According to r²SCAN with the coupling to phonons, tetragonal Nb<sub>4</sub>N<sub>3</sub> has a Sommerfeld coefficient γ in r2SCAN of 10.97 mJ/(mol K²). At the r²SCAN with the coupling to phonons level, YCoGa3Ge [I4mm] shows a Sommerfeld coefficient γ in r2SCAN of 4.86 mJ/(mol K²). According to r²SCAN with the coupling to phonons, MgSc<sub>2</sub>S<sub>3</sub> [P-3m1, No. 164] has a Sommerfeld coefficient γ in r2SCAN of 9.71 mJ/(mol K²). According to r²SCAN with the coupling to phonons, YThAs<sub>2</sub> [I4<sub>1</sub>/amd, No. 141] has a Sommerfeld coefficient γ in r2SCAN of 4.37 mJ/(mol K²). At the r²SCAN with the coupling to phonons level, InSnBi [R3m, No. 160] shows a Sommerfeld coefficient γ in r2SCAN of 9.81 mJ/(mol K²). According to r²SCAN with the coupling to phonons, Sc<sub>2</sub>Mg<sub>2</sub>Ag [I4/mmm, No. 139] has a Sommerfeld coefficient γ in r2SCAN of 10.51 mJ/(mol K²). According to r²SCAN with the coupling to phonons, Sc<sub>2</sub>Ni<sub>2</sub>Sn [P4/mbm, No. 127] has a Sommerfeld coefficient γ in r2SCAN of 12.17 mJ/(mol K²).